Computed values

r²SCAN+rVV10 gives the rubidium magnesium indium chloride RbMgInCl₆ (space group P312) a theoretical energy band gap of 4.51 eV. DFT-r2SCAN predicts that As₂O₉Zr₂ (space group Cmce) has a B/G of 2.53, a longitudinal wave velocity of 7.09 km s⁻¹, a v_t of 3.61 km s⁻¹, an average speed of sound of 4.04 km s⁻¹, a θ_D of 495 K and a theoretical minimum κ_L of 1.3 W/(m K). DFT-r2SCAN predicts that AgCuGa2Se4 (space group I-4) has a ⟨ε_static⟩ of 11.5, a mean polar phonon frequency of 28 meV and an average phonon energy ⟨ħω⟩ of 18 meV. r²SCAN+rVV10 predicts that AsSe₆Zr₂ (space group C2/m) has an incompressibility of 32 GPa. DFT-r2SCAN predicts that Ca4CoSn8 (space group Pmm2) has a hyperbolic window width of 0.00 eV and an average imaginary part of the interband relative permittivity (800–2500 nm) of 55. DFT-r2SCAN predicts that the strontium rhodium hafnium oxide Sr₂RhHfO₆ (space group C2/m) has a Sr-site V_zz of -2.37 ×10²¹ V/m², a Sr-site field-gradient asymmetry parameter of 0.47, a modulus of the strontium nuclear quadrupole coupling e²Qq/h of 17.5 MHz, a maximum strontium nuclear quadrupole resonance (NQR) frequency of 2.86 MHz, a Rh-site V_zz of -1.27 ×10²¹ V/m² and a Rh-site field-gradient asymmetry parameter of 0.70. r²SCAN+U predicts that O₇P₂U (space group P1) has a U 6d orbital occupancy per atom of 1.4, an occupied U 6d band center relative to the valence band maximum of -5.69 eV, a U 5f orbital occupancy per atom of 2.6, an occupied U 5f band center relative to the valence band maximum of -1.04 eV, a P 3p orbital occupancy per atom of 1.0 and an occupied P 3p band center relative to the valence band maximum of -7.00 eV. DFT-r2SCAN predicts that GeLa₄OSn (space group Cmcm) has a mean Bader atomic volume of lanthanum of 25.6 Å³, a mean Bader atomic volume of tin of 45.4 Å³, a mean Bader atomic volume of germanium of 40.1 Å³ and a mean Bader atomic volume of oxygen of 13.0 Å³. HSE06+SOC gives free carriers (electrons) in delta-NOTa a Seebeck coefficient at 900 K and a carrier concentration of 1e+18 cm⁻³ of -561 μV/K, a Seebeck coefficient at 900 K and a carrier concentration of 1e+19 cm⁻³ of -364 μV/K and a Seebeck coefficient at 900 K and a carrier concentration of 1e+20 cm⁻³ of -177 μV/K. r²SCAN+rVV10 predicts that intermetallic La₃Pt₂ (space group R3̄m) has a net magnetic moment μ of 0.06 μ_B/atom. r²SCAN+rVV10 shifted to the HSE06 gap predicts that Pd3V2S8 (space group P-3m1) has a theoretical offset of the absorption onset above the band gap of 0.53 eV, a direct absorption edge (α = 10 μm⁻¹) of 2.33 eV, an α_direct at λ = 589 nm of 0.00 per μm and an ideal solar cell efficiency η (thickness L = 0.5 μm, direct absorption) of 12.5 %. DFT-r2SCAN gives the strontium iridium carbide Sr₄Ir₃C₅ (space group C2/m) a stiffness matrix element C11 of 120 GPa, a stiffness matrix element C12 of 40.4 GPa, a stiffness matrix element C13 of 90.6 GPa, a stiffness matrix element C22 of 183 GPa, a stiffness matrix element C23 of 47.0 GPa and a stiffness matrix element C33 of 105 GPa. DFT-r2SCAN predicts that intermetallic Mg₈Ir₂Ga (space group C2/m) has a plasma frequency of 3.81 eV, a v_F,rms of 5.86 ×10⁵ m/s, a ρλ of 21.4 ×10⁻¹⁶ Ω m², an ω_p,min of 3.24 eV, a maximum Drude plasma frequency of 4.08 eV and a ρλ product along the best axis of 19.1 ×10⁻¹⁶ Ω m². DFT-HSE06 gives V(SO4)2Cl (space group C2/m) a size of the largest magnetic moment inside any chlorine atomic sphere of 0.84 μB and a size of the largest magnetic moment inside any vanadium atomic sphere of 0.83 μB. r²SCAN+U gives GeMnO₆Ti (space group P4₂nm) a valence band edge splitting ΔE_v between spin channels of 0.08 eV and an energy separation between the spin-up and spin-down conduction band minima of 0.84 eV. DFT-HSE06 gives Ge in place of Ga or In at the interface of TiN(001) on In0.5Ga0.5As(001) (1.44×10¹⁴ per cm²) (remark: the Fermi level reaches a band edge; a coarse k-mesh; an idealized interface; the same calculation in r2SCAN failed its lab check on Si and Ge) a Schottky barrier height change for electrons relative to the clean interface of -0.08 eV. PET-OMat-S (machine-learned potential) gives intermetallic Sr₂Rh₃Al (space group R3̄m) (remark: without LO-TO splitting) a highest optical phonon frequency at Γ of 256 cm⁻¹. DFT-PBEsol gives the lead germanide Pb₃Ge₅ (space group Amm2) a lowest q = 0 optical phonon frequency ν_opt (minus sign if imaginary) of 18.36 cm⁻¹. TASK predicts that HfW2TiO8 (space group Imm2) has an electronic DOS in a window of about ±0.4 eV centered on the Fermi energy of 0.313 states/eV per atom. DFT-r2SCAN predicts that the barium titanium iridium oxide Ba₄TiIr₂O₁₀ (space group Cmc2₁) has a Ti-site V_zz of 0.89 ×10²¹ V/m², a modulus of the titanium nuclear quadrupole coupling e²Qq/h of 5.30 MHz and a maximum titanium nuclear quadrupole resonance (NQR) frequency of 1.13 MHz. Experiment gives LaB6 (Pm-3m) a C44 of 90.1 GPa (single crystal, 300 K, sound velocity). r²SCAN+rVV10 gives the lanthanum boride LaB₆ (space group Pm3̄m) a C33 of 498 GPa, a C44 of 99.1 GPa and a C66 of 99.1 GPa. DFT-HSE06 gives Y6MoO12 (space group R-3) an ion-clamped dielectric constant of 4.14, a refractive index of 2.04, a birefringence δ of 0.054, an optical reflectivity at photon energies below E_g of 0.116 and an α_el of 31.3 Å³ per formula unit. rev-vdW-DF2 gives S₇Se₃Sn₄Zr (space group P3m1) a formation energy of -0.68 eV atom⁻¹. r²SCAN+rVV10 predicts that FrPaS3 (space group Pm-3m) has a theoretical direct gap E_g^dir of 1.45 eV, a theoretical band gap with SOC of 1.17 eV and a theoretical spin-orbit-corrected direct band-gap energy of 1.17 eV.